{"formula": "SrAg2Si2", "sg": "I4/mmm, #139", "case": "+3% biaxial strain in the (001) plane, other dimensions held", "xc": "PET-MAD-S 1.6 (machine-learned potential)", "lowest optical phonon at the zone centre (negative if imaginary) [cm⁻¹]": 73.87}
{"formula": "LaPrN2", "sg": "P3m1", "xc": "r²SCAN", "density [g/cm³]": 6.00}
{"formula": "K2HBr", "sg": "P4/mmm, #123", "xc": "GGA-PBE", "remark": "doubtful: the cell and its end members may not have kept one structure", "energy of mixing from KBr and KH in the Fm-3m structure [meV/atom]": 66.39}
{"formula": "NaBH3", "sg": "C2/m", "case": "window: 1500 3000", "xc": "GGA-PBEsol", "strongest Raman line between 1500 and 3000 cm⁻¹ [cm⁻¹]": 2216, "scattering efficiency of the strongest Raman line between 1500 and 3000 cm⁻¹ [10⁻⁹ per cm and steradian]": 251.9, "scattering efficiency of all the Raman lines between 1500 and 3000 cm⁻¹, longitudinal ones aside [10⁻⁹ per cm and steradian]": 563.5, "share of the strongest Raman line between 1500 and 3000 cm⁻¹ in the spectrum's area [%]": 34, "highest vibration at Γ, without the longitudinal shift [cm⁻¹]": 2230}
{"formula": "SrMn2BiO6", "sg": "I4mm, #107", "case": "-3.6% uniaxial strain along [100]", "xc": "r²SCAN+rVV10", "magnetic moment [μB per atom]": 0.70}
{"formula": "Ni2MnF6", "sg": "Cmmm, #65", "xc": "GGA-PBE", "volume [Å³ per atom]": 12.1}
{"formula": "RbMoO3", "sg": "Pm-3m, #221", "xc": "r²SCAN", "width of the clear window above the lowest plasmon [eV]": 1.06, "width of the hyperbolic range of photon energy [eV]": 0.00, "chroma C*": 66, "lightness L*": 36, "redness a*": 65, "yellowness b*": -9}
{"formula": "NaAlGa", "sg": "P4/nmm, #129", "xc": "GGA-PBE", "remark": "doubtful: it includes the strain energy of another functional's geometry", "formation energy [eV per atom]": -0.08}
{"formula": "HfPtS4", "sg": "P2/m, #10", "case": "freestanding sheet, 1 layer", "xc": "PBE+D3(BJ)", "remark": "doubtful: the cell's symmetry or starting geometry may have kept it from a lower structure", "surface electron affinity [eV]": 5.18}
{"formula": "LiLa3Se5", "sg": "P63/mcm, #193", "xc": "r²SCAN", "magnetic moment [μB per atom]": 0.00}
{"formula": "BaCdBiAs", "sg": "I4/mmm, #139", "xc": "r²SCAN+rVV10", "density [g/cm³]": 7.36, "energy above competing phases [meV/atom]": 16, "cohesive energy [eV/atom]": 3.08, "states at Fermi level [per eV per atom]": 0.08}
{"formula": "TlAsF6", "sg": "R-3m", "xc": "GGA-PBE", "density [g/cm³]": 4.70, "energy above competing phases [meV/atom]": -169, "cohesive energy [eV/atom]": 3.64}
{"formula": "Co5Pt13Sn2", "sg": "P4/mmm, #123", "xc": "GGA-PBE", "density [g/cm³]": 16.89, "energy above competing phases [meV/atom]": 34, "cohesive energy [eV/atom]": 5.33, "states at Fermi level [per eV per atom]": 0.99}
{"formula": "Bi2TeS2", "sg": "R3m, #160", "xc": "r²SCAN+D4", "density [g/cm³]": 6.97, "energy above competing phases [meV/atom]": 21}
{"formula": "Zr3Ru3As2Te", "sg": "P-62m, #189", "xc": "r²SCAN", "magnetic moment [μB per atom]": 0.00}
{"formula": "BP:Be ([Be] = 10^19 cm⁻³, growth temperature 1100 °C, anion share 0.5)", "xc": "VASP (PBEsol)", "log10 of the holes per cm³": 18.87, "log10 of the solubility per cm³": 19.55, "supersaturation [eV]": -0.233}